DFT results

HSE06 predicts that Sn2O3 (space group P21/c) has a unit cell volume (20 atoms) of 307.0 Å³.

HSE06 predicts that GdV2O4 (space group Pnma) has a unit cell volume of 308.3 Å³ and a number of formula units Z of 4.

r²SCAN gives olivine-type Ca2SnS4 a unit cell volume of 751.5 Å³, a number of atoms in the cell of 28 and a volume per atom of 26.84 Å³.

r²SCAN gives ordered Ge0.5Si0.5O2 (space group P21/c) a unit cell volume of 95.27 Å³ and a number of atoms in the cell of 12.

PET-OMAD-S (machine-learned potential) gives ScHfAu4 (space group P4/mmm) a unit cell volume (6 atoms) of 107.2 Å³ and a volume per atom of 17.86 Å³.

r2SCAN+D3(BJ) predicts that Bi2O2BrI (space group P4mm) has a unit cell volume (6 atoms) of 136.9 Å³ and a volume per atom of 22.81 Å³.

r2SCAN+rVV10 gives Cu2PdTe6 (space group P21/c) a unit cell volume (18 atoms) of 503.1 Å³.

HSE06 predicts that In2AsSeBr (space group Cmc21) has a unit cell volume of 674.0 Å³, a number of formula units Z of 4 and a volume per atom of 33.70 Å³.

LDA predicts that CdHgZn4O6 (space group P3m1) has a unit cell volume (12 atoms) of 152.9 Å³ and a volume per atom of 12.74 Å³.

SevenNet-l3i5 (machine-learned potential) gives Y6BiO12 (space group R-3) a unit cell volume (hexagonal axes, Z = 3) of 823.6 Å³.

PBEsol gives Hf4Mn (space group Ibam) a unit cell volume of 393.4 Å³ and a number of formula units Z of 4.

PBE predicts that Lu3O4F (space group R-3m) has a unit cell volume (hexagonal axes, Z = 3) of 327.1 Å³.

LDA predicts that NaSn2As2 (space group R-3m) has a unit cell volume (hexagonal axes, 15 atoms) of 367.8 Å³.

PBE gives ordered Al0.75Ga0.25As (space group Pm-3m) a unit cell volume (8 atoms) of 151.5 Å³.

r²SCAN gives K2Li4PSb (space group Pmm2) a unit cell volume of 197.2 Å³ and a number of formula units Z of 1.

MACE-MPA-0 (machine-learned potential) predicts that Mg2ZnCd2S2Te3 (space group Cm) has a unit cell volume of 598.7 Å³ and a number of formula units Z of 2.

r²SCAN predicts that ordered YTe0.5Se0.5 (space group P4mm) has a unit cell volume (4 atoms) of 107.5 Å³.

r²SCAN predicts that Ba2Ac3AsS4 (space group I4/mmm) has a unit cell volume of 621.0 Å³ and a number of atoms in the cell of 20.

r²SCAN predicts that Tl3TaO4 (space group P63/m) has a unit cell volume of 395.2 Å³ and a number of atoms in the cell of 16.

r2SCAN+rVV10 predicts that Ba4InTe5 (space group I4) has a unit cell volume of 826.2 Å³, a number of atoms in the cell of 20 and a volume per atom of 41.31 Å³.

SevenNet-l3i5 (machine-learned potential) predicts that SrRhSn (space group P4/nmm) has a unit cell volume of 163.6 Å³ and a number of formula units Z of 2.

r²SCAN gives La2VN2 (space group C2/m) a unit cell volume of 353.2 Å³, a number of formula units Z of 4 and a volume per atom of 17.66 Å³.

r²SCAN predicts that BaPt3In4 (space group P4/mmm) has a unit cell volume (Z = 1) of 187.2 Å³.

r²SCAN gives Cu2O (space group Fd-3m) a unit cell volume (Z = 8) of 587.2 Å³.